Calculated properties

HSEsol gives NbRu5Ge4 in P4/mmm a unit-cell volume (10 atoms) of 135.3 Å³.
r2SCAN+D3(BJ)-ATM predicts that As2O3 in P21 has a unit cell volume (20 atoms) of 324.5 Å³.
PET-OMAD-S (machine-learned potential) gives HfTiTa2Si8 in Pm a volume of the unit cell of 176.6 Å³ and a number of formula units Z of 1.
PET-OMAD-S (machine-learned potential) predicts that LaRuGe3 in I4mm has a unit cell volume of 194.1 Å³ and a number of formula units Z of 2.
rVV10 predicts that FeV2TeS5 in Cm has a unit cell volume of 345.7 Å³ and a number of formula units Z of 2.
PET-OMat-S (machine-learned potential) predicts that Ta4MnRu in Pmmn has a unit-cell volume (Z = 2) of 194.3 Å³ and a volume per atom of 16.19 Å³.
r2SCAN meta-GGA predicts that VO2F in Cc has a unit cell volume (Z = 4) of 194.9 Å³.
PET-OMat-S+D3(BJ) (machine-learned potential) gives Y2InN3 in P-3m1 a cell volume V (6 atoms) of 82.75 Å³ and a volume per atom of 13.79 Å³.